* In$_{4}$P$_{3}$Sb (Amm2, #38): r2SCAN+rVV10 volume of the unit cell 442.2 Å³, number of atoms in the cell 16, volume per atom 27.64 Å³